Simulation summary

tetragonal LaZr5Al4 (space group P4/mmm)
functional: PET-OMat-S (machine-learned potential)
conventional cell volume: 211.1 Å³
number of atoms in the cell: 10

hexagonal Cr2PBi (space group P-6m2)
functional: DFT-PBE
cell volume: 73.38 Å³
number of formula units Z: 1

tetragonal ZrS (zirconium monosulfide) (space group P4/nmm)
functional: rev-vdW-DF2
cell volume: 71.48 Å³
number of atoms in the cell: 4

orthorhombic KNa5S6 (space group Amm2)
functional: AM05
unit cell volume: 584.6 Å³
number of atoms in the cell: 24

monoclinic MoIn (space group P21/m)
functional: DFT-r2SCAN
cell volume (4 atoms): 74.35 Å³

orthorhombic LiCrSiO4 (space group Cmcm)
functional: r2SCAN+U
volume of the unit cell: 264.6 Å³
number of formula units Z: 4

triclinic Ba2IrBiO6 (space group P-1)
functional: SevenNet-l3i5 (machine-learned potential)
cell volume V (Z = 1): 158.1 Å³

tetragonal ScPt2Zn (space group P4/mmm)
functional: PET-OMAD-S (machine-learned potential)
unit cell volume (4 atoms): 62.37 Å³
volume per atom: 15.59 Å³

monoclinic Ba8Si3GeO16 (space group Pm)
functional: SevenNet-0 (machine-learned potential)
conventional cell volume: 473.9 Å³
number of formula units Z: 1
volume per atom: 16.93 Å³

CuHgSeBr (space group Pmma)
functional: DFT-PBE
cell volume (16 atoms): 438.7 Å³
volume per atom: 27.42 Å³

anatase-type tin dioxide
functional: DFT-PBE
unit cell volume: 170.7 Å³
number of atoms in the cell: 12

orthorhombic LiAl3 (space group Cmmm)
functional: SCAN+rVV10
volume of the conventional unit cell: 128.8 Å³
number of formula units Z: 2